Computed values

| compound | space group | theory | result |
|---|---|---|---|
| orthorhombic CaAu2SnS4 | I222 | r2SCAN+rVV10 | m*_DOS,h 0.80 m0; effective density of states for holes at T = 300 K 1.8e+19 cm⁻³; splitting of the top two valence bands 0.89 eV |
| film of W5Si3(110) (I4/mcm) on Al(111) (Fm-3m) | - | r2SCAN+rVV10 | interfacial work of separation 3.54 J/m2; closest atomic contact across the interface 2.62 Å; work function difference (W5Si3 minus Al) 0.521 eV |